Simulation summary

At the SG4 level, MoNbTaW (space group Cmm2) shows a volume of the unit cell of 131.4 Å³, a number of formula units Z of 2 and a volume per atom of 16.43 Å³.

According to r2SCAN, Lu₂MoTc₃ (space group P6₃/mmc) has a volume of the unit cell of 215.6 Å³, a number of atoms in the cell of 12 and a volume per atom of 17.97 Å³.

At the r2SCAN level, BeSe₂Zn (space group Pna2₁) shows a cell volume V (Z = 4) of 316.5 Å³.

At the r2SCAN level, NbMnRh2 (space group Pmmn) shows a cell volume of 118.6 Å³, a number of atoms in the cell of 8 and a volume per atom of 14.83 Å³.

At the PBEsol level, brownmillerite Sr2In2O5 (space group Ima2) shows a volume of the conventional unit cell of 555.1 Å³ and a number of formula units Z of 4.

According to PBEsol, Br₂CsLi (space group P4/nmm) has a unit cell volume of 256.8 Å³ and a number of formula units Z of 2.

According to HSE06, CdZn5STe3Se2 (space group Cm) has a conventional cell volume of 631.1 Å³ and a number of formula units Z of 2.

According to MACE-MPA-0 (machine-learned potential), Si₂TiW (space group P6̄m2) has a unit-cell volume of 58.58 Å³ and a number of atoms in the cell of 4.